DFT results

According to r2SCAN+U, MgMo₂O₄ (Cm) has a 11 component of the elastic stiffness tensor in Voigt notation of 166 GPa, a 12 component of the elastic stiffness tensor in Voigt notation of 116 GPa, a 13 component of the elastic stiffness tensor in Voigt notation of 93.9 GPa, a 22 component of the elastic stiffness tensor in Voigt notation of 315 GPa, a 23 component of the elastic stiffness tensor in Voigt notation of 138 GPa and a 33 component of the elastic stiffness tensor in Voigt notation of 230 GPa.
At the HSE06+SOC level, conduction-band electrons in Th(NO₃)₂(OH)₂·2H₂O (C2/c) (remark: The electrons are so heavy that they may hop rather than move in bands, which the calculation assumes) shows a S (900 K, doping 1e+18 cm⁻³) of -774 μV/K, a S (900 K, doping 1e+19 cm⁻³) of -575 μV/K, a S (900 K, doping 1e+20 cm⁻³) of -377 μV/K and a S (900 K, doping 1e+21 cm⁻³) of -178 μV/K.
According to DFT (r2SCAN), TaAu₅ (C2/m) has a density ρ of 18.29 g/cm3, a formation energy with respect to competing phases of 72 meV atom⁻¹, an E_coh of 4.16 eV/atom and an electronic DOS g(EF) of 0.37 per eV per atom.
According to DFT (r2SCAN), LaYFe₁₀ (Pmmm) has a local magnetic moment on La of -0.37 μ_B and a local magnetic moment on Y of -0.37 μ_B.
According to hybrid DFT (HSE06), Y₂PBi (P4/nmm) has a heat of formation of -1.10 eV/atom.
At the DFT (r2SCAN) level, Rb₂NiSe₃ (I4/mmm) shows a density ρ of 3.84 g/cm3, a formation energy with respect to competing phases of 191 meV atom⁻¹, an E_coh of 2.99 eV/atom and an electronic DOS g(EF) of 0.28 per eV per atom.
According to DFT (r2SCAN), Sc₃Ni₈Ir (R3m) has a DOS at the Fermi level (SOC included) of 0.84 per eV per atom and a cohesive energy Ec including the spin-orbit interaction of 4.99 eV/atom.
According to r2SCAN+rVV10, Sr₃AlSb₃ (Cmce) has an E_hull of 0.0 meV atom⁻¹, an E_coh of 3.64 eV/atom, a density ρ of 4.56 g/cm3 and an E_form (SOC) of -1.076 eV/atom. Measurements on it find a density of 4.58 g/cm³ (orthorhombic, calculated from the unit cell, X-ray diffraction).